compound, symmetry, functional, iridium 5d density of states at the Fermi energy per eV per iridium atom, tin 5s density of states at the Fermi energy per eV per tin atom, tin 5p density of states at the Fermi energy per eV per tin atom, germanium 4s density of states at the Fermi energy per eV per germanium atom, germanium 4p density of states at the Fermi energy per eV per germanium atom
Ir2SnGe, P2_1/c, r2SCAN meta-GGA, 0.42, 0.047, 0.23, 0.048, 0.21